r2SCAN gives C2NbTh (R-3m, no. 166) a Wulff-averaged surface energy of 1.11 J/m^2, a percentage area of the main crystallographic form in the equilibrium habit of 94 %, a Wulff shape flatness of 1, a degree of elongation of the equilibrium particle shape of 1.07, a sphericity of the Wulff shape of 0.83 and a formation energy at a particle size of 5 nm of -0.277 eV atom⁻¹.